1. HoZnIn in P6₃/mmc, no. 194: r²SCAN quadrupole coupling size (In) 153 MHz, highest NQR line (In) 25.5 MHz
2. Ba2InGaSe5 in Cmc21: r2SCAN+rVV10 quadrupole coupling size (Ga) 13.9 MHz, highest NQR line (Ga) 7.52 MHz
3. Zr3V2Ga3 in P63/mcm: r²SCAN quadrupole coupling size (V) 4.24 MHz, highest NQR line (V) 0.909 MHz, field gradient Vzz (Ga) 5.88 ×10²¹ V/m², field gradient's asymmetry (Ga) 0.13, quadrupole coupling size (Ga) 24.3 MHz, highest NQR line (Ga) 12.2 MHz
4. Mg₂Zn₁₅Al₂ in R3̄m, no. 166: r²SCAN quadrupole coupling size (Al) 6.50 MHz, highest NQR line (Al) 1.95 MHz
5. Mg2NiRh in P4/mmm: r²SCAN quadrupole coupling size (Ni) 3.88 MHz, highest NQR line (Ni) 1.94 MHz, field gradient Vzz (Rh) -2.23 ×10²¹ V/m², field gradient's asymmetry (Rh) 0.00
6. PdAu₂Bi₂Sb₂ in C2/m, no. 12: r2SCAN+rVV10 quadrupole coupling size (Bi) 284 MHz, highest NQR line (Bi) 47.3 MHz, field gradient Vzz (Sb) 1.90 ×10²¹ V/m², quadrupole coupling size (Sb) 24.9 MHz, highest NQR line (Sb) 7.43 MHz
7. VCo₂Pt₈ in C2/m, no. 12: r²SCAN quadrupole coupling size (V) 0.892 MHz, highest NQR line (V) 0.177 MHz, field gradient's asymmetry (Co) 0.62
8. CsTmMo₂O₈ in P3̄m1, no. 164: r²SCAN quadrupole coupling size (Mo) 1.02 MHz, highest NQR line (Mo) 0.307 MHz
9. ZrTiSbAs in P63mc: r²SCAN quadrupole coupling size (Ti) 8.75 MHz, highest NQR line (Ti) 1.88 MHz, field gradient Vzz (Sb) -4.85 ×10²¹ V/m², field gradient's asymmetry (Sb) 0.00, quadrupole coupling size (Sb) 63.6 MHz, highest NQR line (Sb) 19.1 MHz
10. Sc₃CoGa in Fmmm, no. 69: r²SCAN quadrupole coupling size (Ga) 11.4 MHz, highest NQR line (Ga) 5.77 MHz
11. NaGa₂PaCl₈ in P2/m, no. 10: r2SCAN+rVV10 quadrupole coupling size (Ga) 27.7 MHz, highest NQR line (Ga) 14.4 MHz, field gradient Vzz (Pa) 11.6 ×10²¹ V/m², field gradient's asymmetry (Pa) 0.74
12. CaGa2Bi2 in R-3m: r2SCAN+rVV10 quadrupole coupling size (Ga) 24.9 MHz, highest NQR line (Ga) 12.4 MHz, field gradient Vzz (Bi) -25.0 ×10²¹ V/m², field gradient's asymmetry (Bi) 0.00, quadrupole coupling size (Bi) 255 MHz, highest NQR line (Bi) 42.6 MHz